Calculated properties

When hexagonal InTe (P-6m2, hexagonal) is calculated with r²SCAN+rVV10, the conventional cell volume (Z = 4) is 286.2 Å³. When Cd2Pt3S8 (R-3m) is calculated with r²SCAN, the conventional cell volume (hexagonal axes, 39 atoms) is 805.3 Å³. When Sc3NiZn2 (P4/mmm) is calculated with GGA-PBEsol, the unit cell volume (Z = 1) is 102.2 Å³ and the volume per atom is 17.03 Å³. We ran rev-vdW-DF2 on rhombohedral B₂O₃ (R-3c, rhombohedral) and found that its unit cell volume (hexagonal axes) is 299.3 Å³, its number of formula units Z is 6 and its volume per atom is 9.975 Å³. When monoclinic Se (C2/m, monoclinic) is calculated with r²SCAN, the cell volume is 137.5 Å³, the number of atoms in the cell is 6 and the volume per atom is 22.92 Å³. We ran PET-OMat-S (machine-learned potential) on HgInO2 (R-3m) and found that its conventional cell volume (hexagonal axes) is 199.6 Å³, its number of atoms in the cell is 12 and its volume per atom is 16.64 Å³. When orthorhombic Cd₃AsI₃ (Pmm2, orthorhombic) is calculated with r²SCAN+rVV10, the unit-cell volume (7 atoms) is 254.5 Å³ and the volume per atom is 36.35 Å³. We ran vdW-DF3-opt1 on rhombohedral SbAlO₃ (R3m, rhombohedral) and found that its unit cell volume (hexagonal axes) is 169.6 Å³ and its number of atoms in the cell is 15. When monoclinic ZrPbTl₂Se₄ (C2/c, monoclinic) is calculated with r²SCAN, the unit cell volume is 921.3 Å³, the number of formula units Z is 4 and the volume per atom is 28.79 Å³. We ran HSE on monoclinic Ga₄Au₄Sc₂YLa (C2/m, monoclinic) and found that its cell volume V is 490.4 Å³ and its number of atoms in the cell is 24. We ran r²SCAN+rVV10 on orthorhombic GaLa₃Se₂ (Fddd, orthorhombic) and found that its cell volume is 2814 Å³, its number of atoms in the cell is 96 and its volume per atom is 29.31 Å³. We ran r²SCAN on orthorhombic TeF₄ (P2₁2₁2₁, orthorhombic) and found that its unit-cell volume is 312.0 Å³, its number of atoms in the cell is 20 and its volume per atom is 15.60 Å³.